C1 Ge7 In8 O28 (P1, triclinic), (011)-oriented surface; r²SCAN; E_surf: 1.03 J/m2
half-Heusler ScRhTe, (210)-oriented surface; r²SCAN+rVV10; E_surf: 1.44 J/m2
Al1 F6 N1 O1 Zn1 (C2/m, monoclinic), (10-1)-oriented surface; r²SCAN; E_surf: 0.49 J/m2
Ba3 Bi2 O9 Te1 (P-3c1, trigonal), (01-14)-oriented surface; r²SCAN; E_surf: 0.70 J/m2
Mg2Ga2S5 (P-3m1), (0001) surface, ending in S over Ga; r²SCAN+rVV10; E_surf: 0.13 J/m2
B1 Ru6 Zr2 (Fm-3m, cubic), (111)-oriented surface; GGA-PBEsol; E_surf: 2.71 J/m2
LaCoSi2 (Cmcm), (100) surface; r²SCAN; E_surf: 1.47 J/m2
Na1 Rh1 Se2 (R-3m, rhombohedral), (11-20)-oriented surface, thickness t = 9.4 Å; TM (remark: doubtful: it includes the strain energy of another functional's geometry); E_surf: 1.01 J/m2
Hf1 Nb2 Sn1 (P4_2/mmc, tetragonal), (112)-oriented surface; GGA-PBEsol; E_surf: 1.76 J/m2
Cu4 Ni3 (C2/m, monoclinic), (100)-oriented surface, thickness t = 12.3 Å; BEEF-vdW (remark: doubtful: it includes the strain energy of another functional's geometry); E_surf: 1.68 J/m2
Ba3 Sn5 (Cmcm, orthorhombic), (221)-oriented surface; r²SCAN (remark: perhaps lowered by a distortion); E_surf: 0.49 J/m2
Be1 Li1 Sb1 (R3m, rhombohedral), (11-20)-oriented surface; r²SCAN+rVV10; E_surf: 0.88 J/m2
Pt3 Se4 Sr1 (Pm-3n, cubic), (110)-oriented surface; r²SCAN+rVV10; E_surf: 0.85 J/m2
Li2 O6 Te1 Zr1 (R3, rhombohedral), (10-17)-oriented surface; r²SCAN; E_surf: 1.54 J/m2
Ru5Si3 (P4/mmm), (104) surface; r²SCAN; E_surf: 2.03 J/m2
Al1 Nb6 Ni1 (Pm-3, cubic), (111)-oriented surface; r²SCAN; E_surf: 2.18 J/m2
rock-salt LaSe (Fm-3m, cubic), (100)-oriented surface, LaSe termination above LaSe; r²SCAN+rVV10; E_surf: 0.70 J/m2
Hf1 La2 O6 Ru1 (P2_1/c, monoclinic), (10-1)-oriented surface; r²SCAN; E_surf: 1.57 J/m2
CoGa4Al (I4/mcm), (100) surface, no spin; GGA-PBEsol; E_surf: 1.15 J/m2
Ag2 Cu1 (Fmmm, orthorhombic), (001)-oriented surface, thickness t = 16.4 Å; BEEF-vdW (remark: doubtful: it includes the strain energy of another functional's geometry); E_surf: 0.79 J/m2
γ-Co2Zn11, (110)-oriented surface; r²SCAN; E_surf: 1.25 J/m2
Ag3 O1 (P-31m, trigonal), (0001)-oriented surface; r²SCAN; E_surf: 0.95 J/m2
InAl2P2Sb (Imm2), (100) surface, 12.3 Å film; r²SCAN; E_surf: 0.64 J/m2
Ag2 S1 Te1 Tl2 (P2_1/m, monoclinic), (100)-oriented surface; r²SCAN (remark: perhaps lowered by a distortion); E_surf: 0.25 J/m2
At1 Ba1 Bi1 Sr1 (R3m, rhombohedral), (11-20)-oriented surface, thickness t = 10.0 Å; r²SCAN; E_surf: 0.49 J/m2
Zr2WOs3 (R-3m), (10-17) surface; r²SCAN; E_surf: 2.87 J/m2
Au1 Cr1 Te4 (P2/m, monoclinic), (10-1)-oriented surface, a half-occupied layer of Au termination above Te; r²SCAN+rVV10; E_surf: 0.57 J/m2
Au1 Ca1 Si3 (I4mm, tetragonal), (111)-oriented surface; r²SCAN; E_surf: 0.81 J/m2
Ca2 O4 Ti1 (Fd-3m, cubic), (100)-oriented surface; r²SCAN; E_surf: 0.95 J/m2
Ge1 Sc2 (Pnma, orthorhombic), (013)-oriented surface; r²SCAN; E_surf: 1.34 J/m2
Fe5Co4Ge (R-3m), (0001) surface; r²SCAN; E_surf: 2.22 J/m2
Cu2 Ge2 Rb1 S6 Tl1 (P4cc, tetragonal), (210)-oriented surface; r²SCAN (remark: perhaps lowered by a distortion); E_surf: 0.26 J/m2